Mn<sub>5</sub>Sn in No. 65 by LDA (remark: other calculations of this phase find no net moment) => total magnetic moment per formula unit 3.23 μB
SrBaRhO<sub>4</sub> in No. 107 by revPBE (remark: doubtful) => magnetic moment per formula unit 0.69 μB